GGA-PBE run on SiPN3 in #9 finished: unit cell volume (Z = 4) = 230.4 Å³
r²SCAN run on NaBa2Ta3O10 in #123 finished: unit-cell volume = 242.6 Å³, number of formula units Z = 1
r²SCAN run on CuHfVO5 in #62 finished: volume of the conventional unit cell = 416.3 Å³, number of formula units Z = 4, volume per atom = 13.01 Å³
MACE-MPA-0 (machine-learned potential) run on Hf2WAl3 in R-3m finished: unit cell volume (hexagonal axes) = 312.9 Å³, number of formula units Z = 3, volume per atom = 17.39 Å³
r²SCAN run on CsCuHfSe3 in #63 finished: conventional cell volume (Z = 4) = 640.1 Å³
PET-OMAD-S (machine-learned potential) run on Ba2SnTe4 in #139 finished: volume of the unit cell = 544.2 Å³, number of formula units Z = 2, volume per atom = 38.87 Å³
r²SCAN+rVV10 run on Ca2Ni in C2/m finished: volume of the unit cell (Z = 4) = 328.7 Å³
GGA-PBEsol run on Au3Zn in #194 finished: unit cell volume (Z = 2) = 129.7 Å³
PET-OMAD-S (machine-learned potential) run on Cd3ZnSe4 in #6 finished: volume of the unit cell = 212.9 Å³, number of formula units Z = 1
PET-MAD-S 1.6 (machine-learned potential) run on Cs2Pb2Cl3I3 in #25 finished: cell volume V = 438.6 Å³, number of formula units Z = 1
r²SCAN+D3(BJ) run on Na4HF3 in #221 finished: cell volume = 98.01 Å³, number of atoms in the cell = 8
MACE-MPA-0 (machine-learned potential) run on CdZn2SeTe2 in #44 finished: conventional cell volume = 358.3 Å³, number of formula units Z = 2
GGA-PBEsol run on Sr2Ag2Ga in C2/c finished: cell volume = 512.7 Å³, number of atoms in the cell = 20
vdW-DF-cx run on TiSi3S8 in #81 finished: unit cell volume = 265.3 Å³, number of atoms in the cell = 12, volume per atom = 22.11 Å³
r²SCAN run on HgMoO4 in P2/c finished: unit cell volume (12 atoms) = 157.2 Å³
r²SCAN run on MgInGaO4 in #160 finished: cell volume (hexagonal axes) = 244.0 Å³, number of atoms in the cell = 21